At the r2SCAN meta-GGA level, Ti3GeO (Cmcm, No. 63) shows an elastic constant (C44) of 97.6 GPa, an elastic constant (C55) of 109 GPa and an elastic constant (C66) of 134 GPa.
According to r2SCAN meta-GGA, BaSrAu2P2 (barium strontium gold phosphide) (P-3m1, No. 164) (remark: metallic, and in good metals electrons carry most of the heat) has a bulk over shear modulus of 1.69, a longitudinal sound speed of 3.95 km/s, a transverse sound speed of 2.27 km/s, a mean sound speed of 2.52 km/s, a Debye temperature of 259 K and a minimum lattice thermal conductivity of 0.56 W/(m K).
According to r2SCAN meta-GGA, the (0001) surface of YTaN2 (P63/mmc) has a work function of 3.5 eV.
According to r2SCAN meta-GGA, intermetallic Mo2FePt (Pmmm, No. 47) has a states at Fermi level with spin-orbit coupling of 0.74 per eV per atom.
At the r2SCAN meta-GGA level, AgCu2AlSe4 (silver copper aluminum selenide) (I-42m, No. 121) shows an interband ε2 (3 eV) of 0.29 and an interband ε2 (5 eV) of 8.3.
According to r2SCAN+rVV10, La2CCl2 (P-3m1, No. 164) has a calculated least direct gap of 0.65 eV.
According to r2SCAN meta-GGA, Ca6GeO8 (Fm-3m, No. 225) has a density of 3.53 g/cm³, an energy above competing phases of 71 meV/atom and a cohesive energy of 5.56 eV/atom.
According to r2SCAN+rVV10, FeZnSb6 (C2/m) has a formation energy of 0.1 eV per atom.